Calculated properties

Compound  Symmetry  Theory  Remark  Result
Cd2TeS  #123  PBE  -  cell volume V 99.20 Å³; number of atoms in the cell 4
MnGeN2  R-3m  PET-OMat-S (machine-learned potential)  not the ground state  volume of the unit cell (hexagonal axes, 12 atoms) 130.4 Å³
VMgSrN3  #4  r²SCAN  -  cell volume V (Z = 2) 171.8 Å³
Ga2Rh2Sr  #129  r²SCAN+SOC  -  unit cell volume (Z = 2) 189.9 Å³
MgAgAsS4  #82  MACE-MPA-0 (machine-learned potential)  -  unit-cell volume 328.3 Å³; number of atoms in the cell 14
LaTi2PdRh  Fmm2  PBEsol  doubtful: it relaxed to a cell whose proportions differ from the given one's by over 8%  cell volume V (20 atoms) 394.8 Å³
SnSiO4  #187  PET-OMat-S (machine-learned potential)  -  unit cell volume 273.1 Å³; number of atoms in the cell 12; volume per atom 22.76 Å³
SiO2  I41/amd  PBE  -  cell volume 105.3 Å³; number of atoms in the cell 12
Y4NS3  #139  r²SCAN  -  unit cell volume (Z = 2) 315.0 Å³
Zn4SiGe3N8  #1  r²SCAN  -  unit-cell volume 177.1 Å³; number of formula units Z 1; volume per atom 11.07 Å³
RhZnScO4  #74  MACE-MPA-0 (machine-learned potential)  -  cell volume V 329.6 Å³; number of formula units Z 4; volume per atom 11.77 Å³
InAg6Cu2  #71  HSE06  -  cell volume V (18 atoms) 305.6 Å³